DFT results

PdTl2F5 (P4/mmm) by SevenNet-l3i5 (machine-learned potential) => shear modulus (Hill average) 9.58 GPa, Young's modulus (Hill average) 25.01 GPa, elastic constant C11 29.82 GPa, elastic constant C12 6.96 GPa, elastic constant C13 14.18 GPa, elastic constant C33 92.42 GPa
SrLaTcN4 (P21/m) by r2SCAN => mean Bader basin volume (Sr) 18.6 Å³, mean Bader basin volume (La) 19.4 Å³, mean Bader basin volume (Tc) 11.5 Å³, mean Bader basin volume (N) 17.8 Å³
PuAlSiH (P-6m2) by r2SCAN => resistivity times mean free path along worst axis 359 ×10⁻¹⁶ Ω m²
Y2NiRh3 (R-3m) by r2SCAN => resistivity times mean free path along worst axis 15.9 ×10⁻¹⁶ Ω m²